Computed values

According to DFT-r2SCAN, MgTi₂Mo (P4/mmm, no. 123) has an elastic constant (C11) of 210 GPa, an elastic constant (C12) of 81.1 GPa, an elastic constant (C13) of 65.3 GPa, an elastic constant (C33) of 103 GPa, an elastic constant (C44) of 26.8 GPa and an elastic constant (C66) of 42.6 GPa.
According to DFT-r2SCAN, KAsClF₃ (P1̄, no. 2) has an elastic constant (C24) of 0.1 GPa, an elastic constant (C25) of -0.2 GPa, an elastic constant (C26) of -0.6 GPa, an elastic constant (C34) of -1.1 GPa, an elastic constant (C35) of -3.6 GPa and an elastic constant (C36) of -2.6 GPa.